DFT results

MoTe2:Ti ([Ti] = 10^16.5 cm⁻³, growth temperature 725 °C, anion share 1) by VASP (PBEsol with hybrid band edges) => decimal logarithm of the hole number density per cubic centimetre 16.42, μ − μ_sat -0.682 eV
zinc-doped GaSb (10^20.7 cm⁻³) codoped with tellurium (10^19.7 cm⁻³) and grown at T = 700 °C with anion share 0.78 by HSE (33% exact exchange) defect energies in mass action => decimal logarithm of the hole number density per cubic centimetre 20.58, log₁₀ solid solubility (cm⁻³) 20.62
GaAs:Sn ([Sn] = 10^17 cm⁻³, growth temperature 800 °C, anion share 0.3) by VASP (PBEsol with hybrid band edges) => decimal logarithm of the hole number density per cubic centimetre 15.70, acceptor energy level 0.107 eV, log10 of the compensating charge concentration in cm⁻³ 16.68, log₁₀ solid solubility (cm⁻³) 19.02, μ − μ_sat -0.430 eV
GaAs:Zn ([Zn] = 10^19.3 cm⁻³, growth temperature 875 °C, anion share 1) by our DFT code (r²SCAN) => decimal logarithm of the hole number density per cubic centimetre 19.30, acceptor energy level 0.0222 eV, log10 of the compensating charge concentration in cm⁻³ 17.27, μ − μ_sat -0.513 eV
BAs:Be ([Be] = 10^19 cm⁻³, growth temperature 900 °C, anion share 1) by VASP (PBEsol with hybrid band edges) => decimal logarithm of the hole number density per cubic centimetre 19.00, log₁₀ solid solubility (cm⁻³) 19.22, μ − μ_sat -0.105 eV
ZnTe:P ([P] = 10^19.2 cm⁻³, growth temperature 400 °C, anion share 0.3) by VASP (PBEsol with hybrid band edges) => decimal logarithm of the hole number density per cubic centimetre 19.20, acceptor energy level 0.0447 eV, log10 of the compensating charge concentration in cm⁻³ 16.89, μ − μ_sat 0.554 eV
GaP, doped with 10^17.9 cm⁻³ Be, grown at 850 °C with anion share 0.5 and 10^−1.5 bar of hydrogen, annealed at 375 °C by VASP (PBEsol with hybrid band edges) => decimal logarithm of the hole number density per cubic centimetre 17.82, log10 of the compensating charge concentration in cm⁻³ 14.84, μ − μ_sat -0.578 eV
Si, doped with 10^18 cm⁻³ Ga, grown at 1000 °C by VASP (PBEsol) => decimal logarithm of the hole number density per cubic centimetre 17.91
CdTe, doped with 10^17.75 cm⁻³ As, grown at 1000 °C with anion share 0.2 by VASP (PBEsol with hybrid band edges) => decimal logarithm of the hole number density per cubic centimetre 17.34, acceptor energy level 0.0729 eV, μ − μ_sat -0.679 eV
BP:Be ([Be] = 10^18.4 cm⁻³, growth temperature 1100 °C, anion share 1) by our DFT code (r²SCAN) => decimal logarithm of the hole number density per cubic centimetre 18.17, log10 of the compensating charge concentration in cm⁻³ 14.14, μ − μ_sat 0.0595 eV
GaSe:Mg ([Mg] = 10^20 cm⁻³, growth temperature 600 °C, anion share 0.8) by VASP (PBEsol with hybrid band edges) => decimal logarithm of the hole number density per cubic centimetre 14.54, acceptor energy level 0.225 eV, log10 of the compensating charge concentration in cm⁻³ 19.79
550 °C-annealed GaAs with a GaP content of 50% and zinc doping of 10^17.45 cm⁻³ (growth conditions: 550 °C, anion share 0.45, 10^−1 bar hydrogen) by VASP (PBEsol) => decimal logarithm of the hole number density per cubic centimetre 17.40, μ − μ_sat -0.765 eV
350 °C-annealed GaSb with an AlSb content of 40% and beryllium doping of 10^17.3 cm⁻³ (growth conditions: 400 °C, anion share 0.65, 10^−3 bar hydrogen) by HSE (33% exact exchange) defect energies in mass action => decimal logarithm of the hole number density per cubic centimetre 17.26, μ − μ_sat -0.429 eV
SnSe, doped with 10^19.6 cm⁻³ Na, grown at 550 °C with anion share 1 by our DFT code (r²SCAN) => decimal logarithm of the hole number density per cubic centimetre 20.16, log10 of the compensating charge concentration in cm⁻³ 14.64, μ − μ_sat -0.235 eV
4H-SiC, doped with 10^20.45 cm⁻³ Al, grown at 2200 °C with anion share 1 by our DFT code (r²SCAN) => decimal logarithm of the hole number density per cubic centimetre 20.45, μ − μ_sat -0.203 eV
CuGaSe2, doped with 10^15 cm⁻³ Li, grown at 350 °C with anion share 1 and copper share 1 by VASP (PBEsol with hybrid band edges) => decimal logarithm of the hole number density per cubic centimetre 16.40, log10 of the compensating charge concentration in cm⁻³ 18.75, μ − μ_sat -0.823 eV
CuI–CuBr mixed crystal with 25% CuBr and Li impurities at a density of 10^18 cm⁻³ (growth conditions: 350 °C, anion share 1) by VASP (PBEsol with hybrid band edges) => decimal logarithm of the hole number density per cubic centimetre 19.11, acceptor energy level 0.172 eV
WS2, doped with 10^19.5 cm⁻³ Nb, grown at 700 °C with anion share 0.7 by VASP (PBEsol) => decimal logarithm of the hole number density per cubic centimetre 18.99, log₁₀ solid solubility (cm⁻³) 20.61, μ − μ_sat -0.582 eV
GaAs–GaP mixed crystal with 50% GaP and Be impurities at a density of 10^19.88 cm⁻³ (growth conditions: 1000 °C, anion share 0.67) by our DFT code (r²SCAN) => decimal logarithm of the hole number density per cubic centimetre 19.88, log10 of the compensating charge concentration in cm⁻³ 15.63, log₁₀ solid solubility (cm⁻³) 20.42, μ − μ_sat -0.301 eV
Ge grown at 900 °C and doped with Ga to 10^19.9 cm⁻³ by HSE (25% exact exchange in Si, 33% in Ge) defect energies with mass action => decimal logarithm of the hole number density per cubic centimetre 19.90, μ − μ_sat -0.566 eV
CuScO2 grown in a hydrogen ambient (10^−0.5 bar, 250 °C, anion share 1, Cu share 0.5) with Mg at a doping level of 10^19.5 cm⁻³ and given a post-growth anneal at 250 °C by HSE06 defect energies in mass-action equilibrium (remark: hydrogen from H2 or its compound with the anion, whichever gives it the lower chemical potential) => decimal logarithm of the hole number density per cubic centimetre 18.50, μ − μ_sat 0.569 eV
Ge with 25% Si, doped with 10^19.45 cm⁻³ Ga, grown at 900 °C by HSE (25% exact exchange in Si, 33% in Ge) defect energies with mass action => decimal logarithm of the hole number density per cubic centimetre 19.45, μ − μ_sat -0.605 eV
AlAs–GaAs mixed crystal with 50% GaAs and Hg impurities at a density of 10^20.1 cm⁻³ (growth conditions: 900 °C, anion share 0.75) by VASP (PBEsol) => decimal logarithm of the hole number density per cubic centimetre 20.10, μ − μ_sat 0.501 eV
GaAs:Be ([Be] = 10^15.5 cm⁻³, growth temperature 600 °C, anion share 0.5) by VASP (PBEsol) => decimal logarithm of the hole number density per cubic centimetre 16.42, μ − μ_sat -1.31 eV
CdTe–MgTe mixed crystal with 8% MgTe and Li impurities at a density of 10^17 cm⁻³ (growth conditions: 1000 °C, anion share 0.65) by HSE (33% exchange) defect energies with mass action => decimal logarithm of the hole number density per cubic centimetre 17.20, log₁₀ solid solubility (cm⁻³) 21.21, μ − μ_sat -1.07 eV
CuBr:Li ([Li] = 10^15.1 cm⁻³, growth temperature 200 °C, anion share 1) by HSE (33% exact exchange) defect energies in mass action => decimal logarithm of the hole number density per cubic centimetre 18.95, log10 of the compensating charge concentration in cm⁻³ 12.13, μ − μ_sat -0.613 eV
SnO:Na ([Na] = 10^19.7 cm⁻³, growth temperature 700 °C, anion share 1) by our DFT code (r²SCAN) => decimal logarithm of the hole number density per cubic centimetre 19.72, log10 of the compensating charge concentration in cm⁻³ 14.29, log₁₀ solid solubility (cm⁻³) 20.13, μ − μ_sat -0.140 eV
WS2–MoS2 mixed crystal with 20% MoS2 and Nb impurities at a density of 10^16 cm⁻³ (growth conditions: 700 °C, anion share 1) by our DFT code (r²SCAN) => decimal logarithm of the hole number density per cubic centimetre 15.96, μ − μ_sat -1.39 eV
GaAs–GaSb mixed crystal with 50% GaSb and Cd impurities at a density of 10^18.43 cm⁻³ (growth conditions: 500 °C, anion share 0.06) by VASP (PBEsol with hybrid band edges) => decimal logarithm of the hole number density per cubic centimetre 18.43, log10 of the compensating charge concentration in cm⁻³ 13.14, log₁₀ solid solubility (cm⁻³) 17.91, μ − μ_sat 0.167 eV
MoS2, doped with 10^19.2 cm⁻³ P and 10^16.6 cm⁻³ O, grown at 1100 °C with anion share 0.55 and 10^−4 bar of hydrogen, annealed at 600 °C by HSE06 defect energies with mass action (remark: hydrogen from H2 or its compound with the anion, whichever gives it the lower chemical potential) => decimal logarithm of the hole number density per cubic centimetre 17.75, μ − μ_sat 0.165 eV
beryllium-doped c-BN grown at 1700 °C (anion share 1) with a doping level of 10^18.75 cm⁻³ by HSE06 (33% exact exchange in cubic BN) defect energies in mass action => decimal logarithm of the hole number density per cubic centimetre 17.45, log10 of the compensating charge concentration in cm⁻³ 13.68, μ − μ_sat 0.0643 eV
WSe2:Ta ([Ta] = 10^19.9 cm⁻³, growth temperature 900 °C, anion share 0.6) by VASP (PBEsol with hybrid band edges) => decimal logarithm of the hole number density per cubic centimetre 18.96, log₁₀ solid solubility (cm⁻³) 20.66, μ − μ_sat -0.498 eV